Simulation summary

Formula; Space group; Functional; K0 [GPa]
Ta4MoSb4; I4/m, No. 87; r2SCAN; 94
Ti3WCu2; P4/mmm, No. 123; PET-MAD-S 1.6 (machine-learned potential); 135
Ni3Zn4; P63/m; r2SCAN; 151
ScMg2CSb; P4/mmm, No. 123; r2SCAN; 89
La5RuSn2; Pbam; r2SCAN; 49
Mg15In4Sn; P4/mmm, No. 123; r2SCAN; 46
C12H24N10O8Zn; P-1; r²SCAN+rVV10; 24
AgAl3; Pmmn; r2SCAN; 99